Calculated properties

orthorhombic Sc2InN3 [Immm] was studied in MACE-MPA-0 (machine-learned potential), where its volume of the unit cell (12 atoms) equals 142.7 Å³.
Within GGA-PBE, tetragonal Fe2Co3Ni3 [P-4m2] is found to have a volume of the unit cell (8 atoms) of 88.94 Å³.
Within r²SCAN, YHfFe4 [F-43m] is found to have a volume of the unit cell of 371.8 Å³ and a number of formula units Z of 4.
tetragonal Pd14AlSi [P4/mmm] was studied in r²SCAN, where its volume of the unit cell (16 atoms) equals 233.9 Å³.
tetragonal HfTa2C3 [I4/mmm] was studied in r²SCAN, where its volume of the unit cell (12 atoms) equals 138.2 Å³.
cubic Sr3SbBr3 [Pm-3m] was studied in r2SCAN+rVV10, where its volume of the unit cell (7 atoms) equals 260.8 Å³.
MoCuAl [I4mm] was studied in PET-OMAD-S (machine-learned potential), where its volume of the unit cell (6 atoms) equals 82.15 Å³.
Within r²SCAN, trigonal CaGdAu2Ge2 [P3m1] is found to have a volume of the unit cell of 130.0 Å³ and a number of atoms in the cell of 6.
Within revPBE, trigonal zinc tin nitride [P3m1] is found to have a volume of the unit cell of 58.28 Å³ and a number of atoms in the cell of 4.
Within PET-OMat-S (machine-learned potential), trigonal Ni2Ga2Al [P-3m1] is found to have a volume of the unit cell of 69.65 Å³, a number of atoms in the cell of 5 and a volume per atom of 13.93 Å³.
Within GGA-PBEsol, trigonal CdPbSSe [P3m1] is found to have a volume of the unit cell (4 atoms) of 125.3 Å³.
tetragonal CoNiSi2 [P4/mmm] was studied in GGA-PBEsol, where its volume of the unit cell equals 42.60 Å³ and its number of atoms in the cell equals 4.